First-principles data

VSnSe4 (No. 164) | RPBE | net magnetic moment μ 0.18 μB per atom
α-CdSO4 (No. 31) | rev-vdW-DF2 | net magnetic moment μ 0.00 μB per atom
Li2ZnO2 (P222) | r2SCAN | net magnetic moment μ 0.00 μB per atom
RbSO2F (Cm) | r2SCAN | net magnetic moment μ 0.00 μB per atom